DFT-r2SCAN gives TiAuZn (P63/mmc) a ΔE_hull of 0.0 meV atom⁻¹, a cohesive energy E_c of 3.59 eV/atom, a DOS(E_F) of 0.52 per eV per atom, a bare electronic specific heat coefficient γ of 3.66 mJ/(mol K²), a ρ_calc of 10.85 g/cm3 and a formation energy E_f calculated with spin–orbit coupling (SOC) of -0.431 eV/atom.
r2SCAN+rVV10 gives In2ScTmTe4 (P2/m, #10) (remark: 4f levels left out) a ΔE_hull of 26 meV atom⁻¹, a DOS(E_F) of 0.07 per eV per atom, a bare electronic specific heat coefficient γ of 1.36 mJ/(mol K²), a ρ_calc of 6.34 g/cm3 and a formation energy E_f calculated with spin–orbit coupling (SOC) of -1.031 eV/atom.
DFT-r2SCAN gives InCo5Y12 (Immm, #71) a ΔE_hull of 0.0 meV atom⁻¹, a cohesive energy E_c of 4.36 eV/atom, a DOS(E_F) of 0.68 per eV per atom, a bare electronic specific heat coefficient γ of 28.8 mJ/(mol K²) and a ρ_calc of 5.47 g/cm3.
DFT-r2SCAN predicts that Sr3Pt3Ge (C2/m) has a ΔE_hull of 68 meV atom⁻¹, a cohesive energy E_c of 4.63 eV/atom, a DOS(E_F) of 0.38 per eV per atom, a bare electronic specific heat coefficient γ of 6.30 mJ/(mol K²), a ρ_calc of 8.75 g/cm3 and a formation energy E_f calculated with spin–orbit coupling (SOC) of -0.835 eV/atom.
DFT-r2SCAN predicts that Sn4InAg3Ca2 (P-4m2, #115) has a ΔE_hull of 38 meV atom⁻¹, a cohesive energy E_c of 3.14 eV/atom, a DOS(E_F) of 0.21 per eV per atom, a bare electronic specific heat coefficient γ of 5.0 mJ/(mol K²), a ρ_calc of 6.58 g/cm3 and a formation energy E_f calculated with spin–orbit coupling (SOC) of -0.315 eV/atom.
DFT-r2SCAN gives Ag5Pt5Ba2 (Pmmm, #47) a ΔE_hull of 28 meV atom⁻¹, a cohesive energy E_c of 4.33 eV/atom, a DOS(E_F) of 0.30 per eV per atom, a bare electronic specific heat coefficient γ of 8.4 mJ/(mol K²), a ρ_calc of 12.06 g/cm3 and a formation energy E_f calculated with spin–orbit coupling (SOC) of -0.401 eV/atom.
DFT-r2SCAN predicts that Ga2Rh (Pnma, #62) has a ΔE_hull of 0.0 meV atom⁻¹, a cohesive energy E_c of 4.28 eV/atom, a DOS(E_F) of 0.18 per eV per atom, a bare electronic specific heat coefficient γ of 1.26 mJ/(mol K²) and a ρ_calc of 9.00 g/cm3.
DFT-r2SCAN predicts that Sn12MgLa4 (Im-3m, #229) has a ΔE_hull of 52 meV atom⁻¹, a cohesive energy E_c of 3.83 eV/atom, a DOS(E_F) of 0.45 per eV per atom, a bare electronic specific heat coefficient γ of 18.2 mJ/(mol K²), a ρ_calc of 7.11 g/cm3 and a formation energy E_f calculated with spin–orbit coupling (SOC) of -0.501 eV/atom.
DFT-r2SCAN predicts that SnNi7Sb2 (I4/mmm, #139) has a ΔE_hull of 82 meV atom⁻¹, a cohesive energy E_c of 4.17 eV/atom, a DOS(E_F) of 0.31 per eV per atom, a bare electronic specific heat coefficient γ of 7.4 mJ/(mol K²), a ρ_calc of 8.92 g/cm3 and a formation energy E_f calculated with spin–orbit coupling (SOC) of -0.071 eV/atom.
DFT-r2SCAN gives TaSe4 (P4/mcc) a ΔE_hull of 46 meV atom⁻¹, a cohesive energy E_c of 4.17 eV/atom, a DOS(E_F) of 0.24 per eV per atom, a bare electronic specific heat coefficient γ of 2.80 mJ/(mol K²), a ρ_calc of 7.20 g/cm3 and a formation energy E_f calculated with spin–orbit coupling (SOC) of -0.549 eV/atom.
DFT-r2SCAN gives GaBa5 (P4/mmm, #123) a ΔE_hull of 7 meV atom⁻¹, a cohesive energy E_c of 2.33 eV/atom, a DOS(E_F) of 0.45 per eV per atom, a bare electronic specific heat coefficient γ of 6.30 mJ/(mol K²) and a ρ_calc of 3.79 g/cm3.
DFT-r2SCAN predicts that PtNi2 (Immm, #71) has a ΔE_hull of 15 meV atom⁻¹, a cohesive energy E_c of 5.08 eV/atom, a DOS(E_F) of 1.12 per eV per atom, a bare electronic specific heat coefficient γ of 7.92 mJ/(mol K²), a ρ_calc of 14.04 g/cm3 and a formation energy E_f calculated with spin–orbit coupling (SOC) of -0.087 eV/atom.
DFT-r2SCAN predicts that AlYb2Ge3 (Pnma, #62) has a ΔE_hull of 0.0 meV atom⁻¹, a cohesive energy E_c of 3.86 eV/atom, a DOS(E_F) of 0.73 per eV per atom, a bare electronic specific heat coefficient γ of 10.32 mJ/(mol K²), a ρ_calc of 7.65 g/cm3 and a formation energy E_f calculated with spin–orbit coupling (SOC) of -0.656 eV/atom.
DFT-r2SCAN gives Ni4CuSi (C2/m) a ΔE_hull of 94 meV atom⁻¹, a cohesive energy E_c of 4.73 eV/atom, a DOS(E_F) of 0.61 per eV per atom, a bare electronic specific heat coefficient γ of 8.64 mJ/(mol K²) and a ρ_calc of 8.49 g/cm3.
DFT-r2SCAN gives Sn2Ba3Ge4 (C2/m, #12) a ΔE_hull of 28 meV atom⁻¹, a cohesive energy E_c of 3.75 eV/atom, a DOS(E_F) of 0.06 per eV per atom, a bare electronic specific heat coefficient γ of 1.26 mJ/(mol K²), a ρ_calc of 5.66 g/cm3 and a formation energy E_f calculated with spin–orbit coupling (SOC) of -0.625 eV/atom.
r2SCAN+rVV10 gives Tl2USbTe4 (P2/m) a ΔE_hull of 36 meV atom⁻¹, a cohesive energy E_c of 3.47 eV/atom, a DOS(E_F) of 0.06 per eV per atom, a bare electronic specific heat coefficient γ of 1.04 mJ/(mol K²), a ρ_calc of 7.61 g/cm3 and a formation energy E_f calculated with spin–orbit coupling (SOC) of -0.479 eV/atom.